{"formula": "CoPt3Ti3Al", "sg": "C222", "xc": "MACE-MPA-0 (machine-learned potential)", "unit cell volume (16 atoms) [Å³]": 239.1}
{"formula": "Cd₆Se₅Te", "sg": "#156", "xc": "r2SCAN+rVV10", "unit cell volume (Z = 1) [Å³]": 352.7}
{"formula": "δ-tungsten mononitride", "sg": "#187", "xc": "LAK", "unit cell volume [Å³]": 20.65, "number of formula units Z": 1}
{"formula": "TiNbN2", "sg": "C2/m", "xc": "DFT-PBE", "unit cell volume [Å³]": 246.7, "number of atoms in the cell": 24, "volume per atom [Å³]": 10.28}
{"formula": "Cu₆GeWSe₈", "sg": "#186", "xc": "DFT-r2SCAN", "unit cell volume [Å³]": 693.8, "number of atoms in the cell": 32}
{"formula": "Hg₆SSe₂Te₃", "sg": "#156", "xc": "DFT-r2SCAN", "unit cell volume (12 atoms) [Å³]": 382.9, "volume per atom [Å³]": 31.91}
{"formula": "4H diamond (carbon)", "sg": "#194", "xc": "vdW-DF-C09", "unit cell volume (8 atoms) [Å³]": 46.09}
{"formula": "Pt₆AlSn", "sg": "#225", "xc": "DFT-r2SCAN", "unit cell volume (32 atoms) [Å³]": 496.6}
{"formula": "CaIr3B2", "sg": "P6/mmm", "xc": "DFT-r2SCAN", "unit cell volume (Z = 1) [Å³]": 79.56, "volume per atom [Å³]": 13.26}
{"formula": "AlB2N3", "sg": "I-4m2", "xc": "DFT-PBEsol", "unit cell volume [Å³]": 87.35, "number of atoms in the cell": 12, "volume per atom [Å³]": 7.279}
{"formula": "Mg5S4Te", "sg": "I-4m2", "xc": "r2SCAN+D3(BJ)", "unit cell volume [Å³]": 484.4, "number of formula units Z": 2}
{"formula": "CTe2", "sg": "Ibam", "xc": "optPBE-vdW", "unit cell volume [Å³]": 442.6, "number of atoms in the cell": 12}
{"formula": "GaAlSb₂", "sg": "#122", "xc": "DFT-PBEsol", "unit cell volume [Å³]": 463.2, "number of formula units Z": 4}
{"formula": "ZnRh₂", "sg": "#227", "xc": "HSEsol", "unit cell volume [Å³]": 350.8, "number of atoms in the cell": 24}
{"formula": "TiNbO₄(OH)", "sg": "#62", "xc": "DFT-r2SCAN", "unit cell volume (Z = 4) [Å³]": 412.5}
{"formula": "InN (indium mononitride)", "sg": "#216", "xc": "DFT-r2SCAN", "unit cell volume [Å³]": 124.7, "number of atoms in the cell": 8, "volume per atom [Å³]": 15.58}